Compound; Space group; Method; Magnetic moment [μB/formula unit]
tetragonal PtCo2Fe; P4/mmm, tetragonal; r2SCAN meta-GGA; 7.2